Calculated properties

* TiCrIrAl in F-43m: r²SCAN ħω_p (intraband, unscreened) 1.36 eV, first (lowest) plasmon energy 19.39 eV, opaque-surface solar absorptance α_sol 50 %, T_lum (film thickness 10 nm) 19 %, average interband ε₂ between 800 and 2500 nm 13
* La₂YIn in I4/mmm: r²SCAN ħω_p (intraband, unscreened) 3.71 eV, lowest principal unscreened plasma frequency 3.40 eV, first (lowest) plasmon energy 11.35 eV, quasi-static Q_LSPR (−ε_1/ε_2) at 633 nm 0.28, opaque-surface solar absorptance α_sol 36 %, T_lum (film thickness 10 nm) 21 %
* Ta₃H₂ in C2/m: r²SCAN ħω_p (intraband, unscreened) 5.14 eV, lowest principal unscreened plasma frequency 4.87 eV, first (lowest) plasmon energy 22.31 eV, opaque-surface solar absorptance α_sol 43 %, T_lum (film thickness 10 nm) 21 %, spectral width of the hyperbolic regime 0.00 eV
* Ca₂Ag₃Al₂ in C2/m: r²SCAN ħω_p (intraband, unscreened) 4.10 eV, lowest principal unscreened plasma frequency 2.55 eV, first (lowest) plasmon energy 9.40 eV, quasi-static Q_LSPR (−ε_1/ε_2) at 633 nm 0.80, opaque-surface solar absorptance α_sol 33 %, T_lum (film thickness 10 nm) 38 %
* Ca8IrGa2 in C2/m: r²SCAN ħω_p (intraband, unscreened) 1.97 eV, lowest principal unscreened plasma frequency 1.89 eV, first (lowest) plasmon energy 10.61 eV, quasi-static Q_LSPR (−ε_1/ε_2) at 633 nm 0.28, opaque-surface solar absorptance α_sol 46 %, T_lum (film thickness 10 nm) 33 %
* ZrPtAl in P-62m: r²SCAN ħω_p (intraband, unscreened) 3.26 eV, lowest principal unscreened plasma frequency 2.40 eV, first (lowest) plasmon energy 16.92 eV, opaque-surface solar absorptance α_sol 43 %, T_lum (film thickness 10 nm) 20 %, spectral width of the hyperbolic regime 0.00 eV
* SrAu₂Ga₅ in Immm: r²SCAN ħω_p (intraband, unscreened) 5.20 eV, lowest principal unscreened plasma frequency 4.62 eV, first (lowest) plasmon energy 12.91 eV, quasi-static Q_LSPR (−ε_1/ε_2) at 633 nm 0.43, opaque-surface solar absorptance α_sol 31 %, T_lum (film thickness 10 nm) 17 %
* HfZn₈ in I4/mmm: r²SCAN ħω_p (intraband, unscreened) 5.45 eV, lowest principal unscreened plasma frequency 5.21 eV, first (lowest) plasmon energy 13.49 eV, quasi-static Q_LSPR (−ε_1/ε_2) at 633 nm 0.21, opaque-surface solar absorptance α_sol 33 %, T_lum (film thickness 10 nm) 13 %
* ZnGa₄Al₄ in I4/mmm: r²SCAN ħω_p (intraband, unscreened) 10.68 eV, lowest principal unscreened plasma frequency 10.53 eV, first (lowest) plasmon energy 14.67 eV, quasi-static Q_LSPR (−ε_1/ε_2) at 633 nm 2.5, opaque-surface solar absorptance α_sol 8 %, T_lum (film thickness 10 nm) 7 %
* SrCaNiZn in R3m: r2SCAN+rVV10 ħω_p (intraband, unscreened) 4.04 eV, lowest principal unscreened plasma frequency 3.87 eV, quasi-static Q_LSPR (−ε_1/ε_2) at 633 nm 0.73, opaque-surface solar absorptance α_sol 35 %
* BaCuSn2 in Cmmm: r²SCAN ħω_p (intraband, unscreened) 4.13 eV, lowest principal unscreened plasma frequency 2.94 eV, first (lowest) plasmon energy 11.50 eV, opaque-surface solar absorptance α_sol 44 %, T_lum (film thickness 10 nm) 33 %, spectral width of the hyperbolic regime 0.00 eV
* ordered YCuSn₀.₅Ge₀.₅ in P3m1: r²SCAN ħω_p (intraband, unscreened) 1.90 eV, lowest principal unscreened plasma frequency 1.19 eV, first (lowest) plasmon energy 14.16 eV, opaque-surface solar absorptance α_sol 49 %, T_lum (film thickness 10 nm) 17 %, spectral width of the hyperbolic regime 0.04 eV
* CaNiGe₂ in Immm: r²SCAN ħω_p (intraband, unscreened) 3.47 eV, lowest principal unscreened plasma frequency 2.18 eV, first (lowest) plasmon energy 15.61 eV, quasi-static Q_LSPR (−ε_1/ε_2) at 633 nm 0.12, opaque-surface solar absorptance α_sol 44 %, T_lum (film thickness 10 nm) 33 %
* NbAu in Cmme: r²SCAN ħω_p (intraband, unscreened) 6.35 eV, lowest principal unscreened plasma frequency 5.04 eV, first (lowest) plasmon energy 13.02 eV, quasi-static Q_LSPR (−ε_1/ε_2) at 633 nm 0.24, opaque-surface solar absorptance α_sol 35 %, T_lum (film thickness 10 nm) 21 %
* Sc₂RhGa in Fm-3m: r²SCAN ħω_p (intraband, unscreened) 5.29 eV, first (lowest) plasmon energy 13.53 eV, opaque-surface solar absorptance α_sol 44 %, T_lum (film thickness 10 nm) 54 %, average interband ε₂ between 800 and 2500 nm 27
* WPd7 in I4/mmm: r²SCAN ħω_p (intraband, unscreened) 3.89 eV, lowest principal unscreened plasma frequency 3.83 eV, first (lowest) plasmon energy 8.48 eV, quasi-static Q_LSPR (−ε_1/ε_2) at 633 nm 0.42, opaque-surface solar absorptance α_sol 31 %, T_lum (film thickness 10 nm) 15 %
* Sr4Ag3Al in Pmm2: r²SCAN ħω_p (intraband, unscreened) 3.17 eV, lowest principal unscreened plasma frequency 2.39 eV, first (lowest) plasmon energy 8.70 eV, quasi-static Q_LSPR (−ε_1/ε_2) at 633 nm 0.75, opaque-surface solar absorptance α_sol 34 %, T_lum (film thickness 10 nm) 46 %
* YNb₂B₆ in P6/mmm: r²SCAN ħω_p (intraband, unscreened) 5.83 eV, lowest principal unscreened plasma frequency 5.57 eV, first (lowest) plasmon energy 21.05 eV, opaque-surface solar absorptance α_sol 41 %, T_lum (film thickness 10 nm) 26 %, spectral width of the hyperbolic regime 0.00 eV
* NbNi₂Pd₃ in Cmmm: r²SCAN ħω_p (intraband, unscreened) 3.56 eV, lowest principal unscreened plasma frequency 2.64 eV, opaque-surface solar absorptance α_sol 37 %, T_lum (film thickness 10 nm) 12 %, spectral width of the hyperbolic regime 0.00 eV, average interband ε₂ between 800 and 2500 nm 46
* LaTiSi3 in P63/mmc: r²SCAN ħω_p (intraband, unscreened) 2.98 eV, first (lowest) plasmon energy 15.52 eV, opaque-surface solar absorptance α_sol 48 %, T_lum (film thickness 10 nm) 24 %, spectral width of the hyperbolic regime 0.00 eV, average interband ε₂ between 800 and 2500 nm 28
* HfNb₃Sn₂C₂ in P3m1: r²SCAN ħω_p (intraband, unscreened) 4.86 eV, lowest principal unscreened plasma frequency 2.95 eV, first (lowest) plasmon energy 18.16 eV, opaque-surface solar absorptance α_sol 42 %, T_lum (film thickness 10 nm) 29 %, spectral width of the hyperbolic regime 0.00 eV
* Sr₂Au₃Ga₆ in P-62m: r²SCAN ħω_p (intraband, unscreened) 3.92 eV, lowest principal unscreened plasma frequency 3.46 eV, first (lowest) plasmon energy 12.46 eV, quasi-static Q_LSPR (−ε_1/ε_2) at 633 nm 0.43, opaque-surface solar absorptance α_sol 35 %, T_lum (film thickness 10 nm) 28 %
* Sc₄Pd₂Ag in R-3m: r²SCAN ħω_p (intraband, unscreened) 3.50 eV, lowest principal unscreened plasma frequency 3.41 eV, first (lowest) plasmon energy 11.10 eV, quasi-static Q_LSPR (−ε_1/ε_2) at 633 nm 0.37, opaque-surface solar absorptance α_sol 43 %, T_lum (film thickness 10 nm) 47 %
* Pt₉Si₂Sb in P4/mmm: r²SCAN ħω_p (intraband, unscreened) 2.77 eV, lowest principal unscreened plasma frequency 2.27 eV, first (lowest) plasmon energy 21.07 eV, opaque-surface solar absorptance α_sol 47 %, T_lum (film thickness 10 nm) 9 %, spectral width of the hyperbolic regime 0.00 eV